Zn3Rh2La (P6/mmm, hexagonal) was studied in HSE06 (remark: doubtful: it includes the strain energy of another functional's geometry), where its formation energy equals -0.6 eV atom⁻¹.
Within WC, Ag2PdMg4 (R-3m, rhombohedral) (remark: doubtful: it includes the strain energy of another functional's geometry) is found to have a formation energy of -0.3 eV atom⁻¹.
AgV5 (Cmmm, orthorhombic) was studied in PET-OMAD-S (machine-learned potential), where its formation energy equals 0.2 eV atom⁻¹.
Within r²SCAN, Zr5GaSn2 (I4/mcm) is found to have a formation energy of -0.6 eV atom⁻¹.
Within rev-vdW-DF2, SnGaKSe4 (I222, orthorhombic) is found to have a formation energy of -0.7 eV atom⁻¹.
Zr3O (P6322) was studied in r²SCAN, where its formation energy equals -1.5 eV atom⁻¹.
Y3Si2Te2 (P-6m2, hexagonal) was studied in r2SCAN+rVV10, where its formation energy equals -1.2 eV atom⁻¹.
Within r²SCAN, rock-salt TaC (Fm-3m, cubic) is found to have a formation energy of -0.7 eV atom⁻¹. In experiments on it, the formation enthalpy is -143.6 kJ/mol (298 K).
Within r²SCAN, YMnCoSi2 (I-4m2) is found to have a formation energy of -0.7 eV atom⁻¹.
Al3Co2Fe3 (R3m, rhombohedral) was studied in r²SCAN, where its formation energy equals -0.3 eV atom⁻¹.
Within LDA, Ga3CuK2Se6 (C2/c, monoclinic) is found to have a formation energy of -0.8 eV atom⁻¹.
Within rVV10, CdI2-type MgI2 is found to have a formation energy of -1.1 eV atom⁻¹. In experiments on MgI2 (P-3m1), the formation enthalpy is -87.5 kcal/mol, or -1.26 eV/atom (298 K).
C14H24Si2 (C2/m, monoclinic) was studied in r2SCAN+rVV10, where its formation energy equals -0.1 eV atom⁻¹.
Within r²SCAN, Au6Pd2Cr (C2/m, monoclinic) is found to have a formation energy of -0.1 eV atom⁻¹.
Sc4IrPd3 (P4/mmm) was studied in r²SCAN, where its formation energy equals -1.0 eV atom⁻¹.
Within r2SCAN+rVV10, Y6Sn2TeSe3 (C2/m) is found to have a formation energy of -1.6 eV atom⁻¹.
Within r²SCAN, CdZnSeS (P2221) is found to have a formation energy of -0.8 eV atom⁻¹.
Within r2SCAN+rVV10, AuGeSe3 (Pm, monoclinic) is found to have a formation energy of -0.2 eV atom⁻¹.
Cu3SnO4 (Pc, monoclinic) was studied in PBEsol, where its formation energy equals -0.7 eV atom⁻¹.
Within mBEEF, Mo2NbTaP4 (Pmm2, orthorhombic) is found to have a formation energy of -0.7 eV atom⁻¹.
Within HSE06, orthorhombic-I HfO2 is found to have a formation energy of -3.6 eV atom⁻¹. As measured, HfO2 (phase not stated) has a formation enthalpy of -1113.5 kJ/mol (298 K).
Within r²SCAN, BaBiO5As (C2/m, monoclinic) is found to have a formation energy of -2.0 eV atom⁻¹.
Within PBEsol, Ag8Ba (Imm2, orthorhombic) is found to have a formation energy of 0.0 eV atom⁻¹.
CuRu6Nb5 (Immm, orthorhombic) was studied in r²SCAN, where its formation energy equals -0.3 eV atom⁻¹.